DFT results

Task: estimate the r2SCAN+rVV10 result for melt-quenched amorphous Hf0.8Si0.2O0.84N0.77 (remark: a learned potential made the glass; this method failed its lab check; its conductivities tend to be low).
Answer: Allen-Feldman thermal conductivity at 300 K 0.739 W/(m K) and thermal diffusivity at 300 K 0.311 mm²/s

Q: What does r2SCAN+SOC give for Pt3Ba2O8 (space group C2/m, monoclinic) (remark: The undoped crystal's own electrons and holes change the coefficient by 10 μV/K or more up to 10¹⁸ per cm³ at 900 K, and the second set's often at heavier doping and lower temperature too. Those values hang on the gap, and on giving electrons and holes the same relaxation time. r2SCAN usually makes a gap too narrow. HSE06 gives these bands a gap of 2.56 eV)?
A: The undoped Seebeck coefficient with scattering by density of states (600 K) is 772 μV/K and the undoped Seebeck coefficient with scattering by density of states (900 K) is 535 μV/K.

Task: estimate the r2SCAN result for a neutral Au vacancy in Au (space group Fm-3m) (Au-rich).
Answer: unrelaxed formation energy 0.59 eV

Task: estimate the r2SCAN+rVV10 result for WLaBO6 (space group P21, monoclinic).
Answer: energy of formation -2.9 eV/atom

Q: What does r2SCAN+rVV10 give for the Ba2P2S6 (010) surface (space group P21/c, monoclinic) (top layer half a layer of S, then half a layer of S and P, from the bulk band edges)?
A: The surface electron affinity is 2.9 eV.

Task: estimate the r2SCAN result for ZnPd6Nb (space group P4/mmm, tetragonal).
Answer: shear modulus 74.2 GPa, Young's modulus 197 GPa, Poisson ratio 0.33, density 11.1 g/cm³, hydrostatic bulk modulus 187 GPa and universal anisotropy index 0.76

Task: estimate the r2SCAN+rVV10 result for tetragonal WSi2(101)/Td-WTe2(001).
Answer: work of separation 0.42 J/m², shortest distance across 2.57 Å and contact potential 0.55 eV

Task: estimate the HSE06 result for GaLa3Si3 (space group Imm2, orthorhombic).
Answer: computed band gap 0.0 eV

Q: What does PBEsol give for SnAlSr (space group P-6m2, hexagonal)?
A: The elastic Debye temperature is 276.1 K.

Task: estimate the r2SCAN result for Sc3GaN4 (space group Cmmm) (-0.5% biaxial strain in the (010) plane) (remark: without LO-TO splitting).
Answer: top optical phonon 686 cm-1

Task: estimate the vdW-DF3-opt1 result for tetragonal FeSi2 (-1% uniaxial strain along [001]).
Answer: lowest optical phonon at the zone centre (negative if imaginary) 225.0 cm⁻¹

Task: estimate the r2SCAN result for In5ZrSc6 (space group Immm, orthorhombic).
Answer: density 5.71 g/cm³